cesium potassium chloride (CsK$_{2}$Cl$_{3}$) (P$\bar{3}$m1); AM05; B$_{0}$: 14 GPa
Cu2BeI4 (I-42m); r²SCAN+rVV10; density: 5.31 g cm⁻³; energy above the convex hull of competing phases: 15 meV/atom; atomization energy per atom: 2.94 eV/atom
CoFrPO$_{4}$ (Pna2$_{1}$); r²SCAN+U; E$_{f}$: -2.24 eV/atom
GeSbTe$_{3}$ (R3m); optB86b-vdW; net magnetization: 0.00 μB per atom